Simulation summary

cubic Nb<sub>3</sub>Ni<sub>3</sub>C (Fd-3m, cubic) was studied in r2SCAN meta-GGA, where its shear modulus equals 110 GPa, its Young's modulus equals 283 GPa, its Poisson ratio equals 0.28, its density equals 8.56 g/cm³, its hydrostatic bulk modulus equals 219 GPa and its universal anisotropy index equals 0.02.